According to r2SCAN+rVV10, antiperovskite La3InN (Pm-3m) has a per-atom electron population of the occupied In(5p) states of 2.3, a DOS-weighted average of E − E_F over occupied In 5p states of -1.13 eV, a per-atom electron population of the occupied N(2p) states of 3.9 and a DOS-weighted average of E − E_F over occupied N 2p states of -3.01 eV.
At the r2SCAN+U level, NaV2O4 (Pmc21, No. 26) shows a saturation magnetisation μ_0M_s of 0.49 T.
At the DFT (r2SCAN) level, CaAuAl6 (P4/mmm, No. 123) shows an interband ε_2 at 0.5 eV of 30, an interband ε_2 at 0.75 eV of 29, an interband ε_2 at 1 eV of 33, an interband ε_2 at 1.25 eV of 30, an interband ε_2 at 1.5 eV of 29 and an interband ε_2 at 2 eV of 24.
According to r2SCAN+rVV10, Ba2HgBiAs (Cmc21, No. 36) has a density of states at the Fermi level with spin-orbit coupling of 0.018 per eV per atom.
According to DFT (r2SCAN), Sr3NbFe2Se9 (P-3m1, No. 164) (remark: doubtful) has a cell volume per atom of 24.9 Å^3/atom.
At the r2SCAN+rVV10 level, the (1 0 0) surface plane of C2H5AgN2O5 (glycine silver nitrate) (P21/c, No. 14) (H (out of CH2) termination above H, H, C, N, O, CH (out of CH2) and H) shows an occupied surface-state energy referenced to the valence band top of 0.13 eV, an energy separation of unfilled surface states below the conduction-band bottom of 0.20 eV and a half the trace of the surface stress tensor (tensile positive) of 0.2 N/m.
At the DFT (r2SCAN) level, alpha-Ga4GeO8 (C2/m) shows a Froehlich coupling parameter of the electron polaron of 1.29, a binding energy of the electron polaron of 100 meV, an e⁻ polaron eff. mass of 0.36 m₀, a dimensionless Fröhlich hole–phonon coupling constant of 5.66 and an average LO phonon energy of 76 meV.
At the Boltzmann equation in PET-MAD, on a structure that the potential relaxed and DFT didn't level, Mg8Se2S13 (P1) (temperature: 300) shows a relative weight of the Wigner coherence term in κ_lat at 300 K (BTE with an ML interatomic potential) of 56.64 %, a four-phonon scattering fraction for heat-carrying phonons at 300 K (BTE, MLIP) of 12.0 %, a phonon mean free path at 50% cumulative lattice thermal conductivity at 300 K (BTE, machine-learning potential) of 2.1 nm, a lattice thermal conductivity κ_a at 300 K (Boltzmann transport, ML potential) of 0.95 W m⁻¹ K⁻¹, a κ_lat along the b axis at 300 K from the phonon Boltzmann equation with a machine-learned potential of 0.95 W m⁻¹ K⁻¹ and a lattice contribution to the c-axis thermal conductivity at 300 K from Boltzmann transport theory with a machine learning potential (MLP) of 0.93 W m⁻¹ K⁻¹.
According to DFT (r2SCAN), MgNiIn (P21/m, No. 11) has a spectral reflectance R(λ) at 450 nm of 48 %, a spectral reflectance R(λ) at 550 nm of 46 %, a spectral reflectance R(λ) at 633 nm of 51 % and a spectral reflectance R(λ) at 650 nm of 52 %.
According to r2SCAN with independent particles and HSE06's gap, at long wavelengths, YZr2Pt2AuSb4 (Cc, No. 9) has an independent-particle birefringence Δn in the long-wavelength limit of 0.114 and a long-wavelength refractive index (IPA) of 4.90.
According to DFT (r2SCAN), La2Cu4SnGe3 (P-4m2, No. 115) has a second-order elastic constant C11 of 149 GPa, a second-order elastic constant C12 of 62.4 GPa, a second-order elastic constant C13 of 75.1 GPa, a second-order elastic constant C33 of 143 GPa, a second-order elastic constant C44 of 50.2 GPa and a second-order elastic constant C66 of 50.8 GPa.
According to r2SCAN+U, LaY3Mo4O14 (P-1, No. 2) has a distance to the convex hull of 2 meV per atom and a volumetric mass density of 6.02 g/cc.
According to DFT (r2SCAN), the random-alloy phase of (MgxNi1−x)2Si (x = 0.881) (Fm-3m, No. 225) (remark: The cell didn't keep the structure that is given, since its atoms moved up to 1.0 Å from their sites, so its values are those of a distorted form) has a cell volume per atom of 20.0 Å^3/atom.
According to hybrid DFT (HSE06), Ca2AgGaSe4 (I-42m, No. 121) has an electron band mass of 0.22 m₀.
According to DFT (r2SCAN), K4Pa3SnO12 (Im-3m, No. 229) has a computed E_g (insulating spin channel) of 3.86 eV.
At the DFT (r2SCAN) level, CaAg4Zn2Al (R-3m, No. 166) shows an absorption cross section per unit volume of a small sphere in water from 400 to 700 nm of 18 μm²/μm³ and an absorption cross section per unit volume of a small sphere in water from 700 to 1350 nm of 2.5 μm²/μm³.
According to DFT (r2SCAN), Ac2Zn6Si3 (P-62m, No. 189) has a fraction of incident sunlight absorbed by an opaque specimen of 42 %, a visible light transmission (VLT) through a 10 nm film of 13 %, a width of the energy range where the principal components of Re ε differ in sign of 0.00 eV and an interband ε_2 averaged over 800–2500 nm of 28.
According to HSE06 with spin–orbit coupling, ordered InAs0.25P0.75 (Amm2, No. 38) has an electrical conductivity per relaxation time σ/τ of the undoped material at 600 K of 0.00011 ×10¹⁸ per Ω m s and an electrical conductivity per relaxation time σ/τ of the undoped material at 900 K of 0.0067 ×10¹⁸ per Ω m s.
At the DFT (r2SCAN) level, LaScO2S (P4mm, No. 99) shows a cell volume per atom of 18.4 Å^3/atom.
At the DFT (r2SCAN) level, TiWRe (P4mm, No. 99) shows a cell volume per atom of 15.3 Å^3/atom.
At the r2SCAN with spin–orbit coupling level, Ba3V2S7 (P63) shows a net spin magnetization of 0.07 T.
According to r2SCAN with HSE06 band edges, Y vacancy in Y2OS2 (P21/c) (site 4e at 0.08 0.14 0.32) (remark: further charges may be stable) has an emission FWHM at 300 K for electron capture in charge state -2 of 0.46 eV.
At the DFT (r2SCAN) level, Cu3MnTe2S2 (Cmm2, No. 35) shows a nearest-neighbour Mn–S distance of 2.23 Å, a nearest-neighbour Cu–S distance of 2.27 Å and a nearest-neighbour Mn–Te distance of 2.57 Å.
At the r2SCAN+U level, HoNiO3 (holmium nickelate) (Pnma, No. 62) shows a volumetric mass density of 8.62 g/cc.